GeS<sub>5</sub>Sr<sub>4</sub> [I4, #79] / PET-OMat-S (machine-learned potential) / cell volume V (Z = 2): 538.5 Å³